Task: estimate the r2SCAN+D3(BJ) result for LaHBrI (P-3m1).
Answer: bulk modulus 23 GPa

Q: What does r²SCAN give for Mg2Pd2Ga3 (C2/m, monoclinic)?
A: The bulk modulus is 93 GPa.

Task: estimate the MACE-MPA-0 (machine-learned potential) result for CaCu3O4 (Cmmm, orthorhombic).
Answer: bulk modulus 97 GPa

Q: What does r²SCAN give for Ag2MgGaS4 (I-4, tetragonal)?
A: The bulk modulus is 63 GPa.

Q: What does r²SCAN give for LiMo2O5(AsO4) (Pmmn)?
A: The bulk modulus is 58 GPa.

Q: What does PET-OMat-S (machine-learned potential) give for CrSb2O6 (P42/mnm, tetragonal)?
A: The bulk modulus is 162 GPa.

Task: estimate the r²SCAN result for Sr2Ti4O9F2 (C2/m, monoclinic).
Answer: bulk modulus 132 GPa

Task: estimate the MACE-MPA-0 (machine-learned potential) result for MgHgSn2As2P2 (C2, monoclinic).
Answer: bulk modulus 54 GPa

Q: What does r²SCAN give for Zr8Co2C (C2/m)?
A: The bulk modulus is 109 GPa.

Task: estimate the PET-OMat-S (machine-learned potential) result for FeCoNi3 (Cmcm, orthorhombic).
Answer: bulk modulus 182 GPa

Task: estimate the r²SCAN result for CsTcO4 (Pnma, orthorhombic).
Answer: bulk modulus 16 GPa

Q: What does r2SCAN+rVV10 give for C10H9NO5S (P-1, triclinic)?
A: The bulk modulus is 12 GPa.